First-principles data

formula  space group  system  theory  remark  result
GaSn7  P-43m  -  r²SCAN  -  electrical resistivity at 300 K 28.0 uOhm cm
orthorhombic Lu2Mo3O12  -  -  HSE06  -  optical dielectric constant 2.77; index of refraction (n) 1.66; birefringence Δn 0.022; optical reflectivity at photon energies below E_g 0.062; electronic polarizability 30.0 Å³ per formula unit
Fe4Co8GaGe3  R-3m  -  r²SCAN  -  μ_0M_s 1.45 T; spin polarization at the Fermi level 100 %
Ga(IO3)3  P63  electrons  r2SCAN+SOC  -  Seebeck coefficient S at T = 600 K and doping concentration 1e+18 cm⁻³ -698 μV/K; Seebeck coefficient S at T = 600 K and doping concentration 1e+19 cm⁻³ -500 μV/K; Seebeck coefficient S at T = 600 K and doping concentration 1e+20 cm⁻³ -302 μV/K; Seebeck coefficient S at T = 600 K and doping concentration 1e+21 cm⁻³ -108 μV/K
MgAlH5  C2221  -  r²SCAN  -  calculated bandgap energy 3.92 eV
C6H9NO3  Pca21  -  r2SCAN+rVV10 shifted to the HSE06 gap  -  static index of refraction (electronic only) 1.59; optical dielectric constant 2.53; refractive index at 589 nm 1.61; long-wavelength Δn 0.035; Δn at 589 nm 0.039; Abbe number 59
kesterite Cu2ZnGeS4  I-4  at 300 K  r²SCAN  -  third- to second-order force ratio F_3/F_2 in percent at classical thermal displacements 20; four-phonon scattering as a percentage of all scattering of heat-carrying phonons 13; percentage of κ_lat carried by phonon coherences 2
La8Zn2Ga  C2/m  -  r²SCAN  -  calculated bandgap energy 0.00 eV
Rh3Pd4As10P4  P21/c  -  r²SCAN  -  net spin moment 0.00 μ_B/atom
RbCdInCl6  P312  -  PBEsol  without LO-TO splitting  highest optical phonon frequency at Γ 262 cm-1
orthorhombic PtGeSe (100) on tetragonal PbTiO3 (210), lattice match 2  -  -  r2SCAN+rVV10 with HSE06 band edges  -  VBO (PtGeSe relative to PbTiO3) 1.18 eV; CBO (PtGeSe relative to PbTiO3) -0.777 eV
Mn4ZnGaC2  P-6m2  -  r²SCAN  -  d ln M/d ln V 0.69; bulk modulus −V(∂P/∂V) 150 GPa
Mn2VO3(PO4)  Cm  at 300 K  r2SCAN+U  -  cutoff frequency for 50% of the phonon heat transport 70 cm-1; cutoff frequency for 90% of the phonon heat transport 203 cm-1
Mn3AsPo2  I4/mmm  -  HSE06  -  calculated direct band gap 1.06 eV
MnRu3Al2  Cmmm  -  r²SCAN  -  unscreened Drude plasma energy 4.62 eV; lowest principal unscreened plasma frequency 3.53 eV; energy of the lowest plasmon mode 20.08 eV; opaque-surface solar absorptance α_sol 41 %; T_lum (film thickness 10 nm) 29 %; spectral width of the indefinite-permittivity range 0.00 eV
tetragonal Fe2B  -  double counting: fixed, bands: r2scan, kelvin: 300  r2SCAN+DMFT at 300 K with a fixed double counting  -  share of the density of states projected onto magnetic ions at the poorer gap edge in dynamical mean-field theory (0 if there is no gap or a wide band sets it) 0.00 %
orthorhombic CoAsS (010) on layered perovskite Ca3Ti2O7 (100)  -  -  r2SCAN+rVV10 with HSE06 band edges  -  VBO (CoAsS relative to Ca3Ti2O7) 0.194 eV; CBO (CoAsS relative to Ca3Ti2O7) -2.05 eV
Ba3Au4Sb4  C2/m  -  r2SCAN+rVV10  -  (ρλ)_max (worst transport axis) 94.6 ×10⁻¹⁶ Ω m²
Rb2Sn2Ge2O7  P-3m1  -  r²SCAN  -  average Bader volume of Rb 24.6 Å³; average Bader volume of Sn 26.5 Å³; average Bader volume of Ge 8.1 Å³; average Bader volume of O 16.5 Å³
CeHf3O8  P-1  -  r²SCAN  -  44 component of the elastic stiffness tensor in Voigt notation 69.4 GPa; 55 component of the elastic stiffness tensor in Voigt notation 91.5 GPa; 66 component of the elastic stiffness tensor in Voigt notation 41.0 GPa; 14 component of the elastic stiffness tensor in Voigt notation 24.9 GPa; 15 component of the elastic stiffness tensor in Voigt notation -9.5 GPa; 16 component of the elastic stiffness tensor in Voigt notation -47.2 GPa
TbHoO2(OH)2  Pm  -  HSE06  4f levels left out  calculated direct band gap 5.71 eV
Ruddlesden–Popper NaLaTiO4  -  p-type transport  HSE06+SOC  The holes are so heavy that they may hop rather than move in bands, which the calculation assumes  Seebeck coefficient S at T = 600 K and doping concentration 1e+18 cm⁻³ 857 μV/K; Seebeck coefficient S at T = 600 K and doping concentration 1e+19 cm⁻³ 659 μV/K; Seebeck coefficient S at T = 600 K and doping concentration 1e+20 cm⁻³ 460 μV/K; Seebeck coefficient S at T = 600 K and doping concentration 1e+21 cm⁻³ 261 μV/K
ZrMo4  I4/m  -  r²SCAN  -  CIELAB lightness 81; CIELAB a* 1; colour coordinate b* 1; colour coordinate C* (CIELAB) 1
Zr3PN  Cmcm  -  r²SCAN  -  electron occupation of the 4d subshell per zirconium atom 2.9; band center ε_4d − E_F of occupied Zr states -2.68 eV; electron occupation of the 3p subshell per phosphorus atom 3.7; band center ε_3p − E_F of occupied P states -4.29 eV; electron occupation of the 2p subshell per nitrogen atom 4.1; band center ε_2p − E_F of occupied N states -4.94 eV
C14H32Gd2O28  P-1  -  r2SCAN+rVV10  -  effective density of states at the valence band edge at 300 K 6.2e+20 per cm³; VB1–VB2 splitting in the spin channel of the VBM 0.00 eV; separation of the valence-band edges of the two spin channels 0.01 eV
BaNb2O6  C2221  p-type transport  HSE06+SOC  The holes are so heavy that they may hop rather than move in bands, which the calculation assumes  max. power factor/τ (T = 300 K) 7.3 ×10¹⁰ W/(m K² s); max. power factor/τ (T = 600 K) 9.4 ×10¹⁰ W/(m K² s); max. power factor/τ (T = 900 K) 10 ×10¹⁰ W/(m K² s)
BaAg2InSn  Imm2  -  r²SCAN  -  real part of the dielectric constant at a wavelength of 633 nm 9.7; Im(ε) at 633 nm 19
BiIrS  P213  temperature: 600, bands: hse06, carriers: holes, doping: 19  strained cells' stresses (r2SCAN+rVV10)  -  longitudinal elastic constant supplied to AMSET 255 GPa
Mn3VTe8  R-3m  -  HSE06  -  calculated bandgap energy 0.00 eV
CsAu3Se2  P-3m1  -  r2SCAN+rVV10  -  percent change in lattice parameter a per 1% change in volume 0.19; % change in c per 1% change in cell volume 0.62
Hg3ZnTe4  Pc  -  SCAN+rVV10  doubtful: it includes the strain energy of another functional's geometry  ΔH_f -0.20 eV atom⁻¹
C10H15N3OS  P-1  -  r2SCAN+rVV10  -  bulk modulus K 12 GPa